First-principles data

r2SCAN gives Tb2Ir3Ge5 in #72 an unscreened Drude ħω_p of 2.57 eV, a lowest unscreened intraband plasma energy over electric-field directions of 2.51 eV, a lowest plasmon frequency of 18.13 eV, a total solar absorptance of an opaque surface of 51 %, a T_vis of a 10 nm film of 31 % and a width of the hyperbolic region of 0.00 eV.
r2SCAN predicts that TiIrO4 in I-4m2 has a magnetization M of 0.0 μB per atom.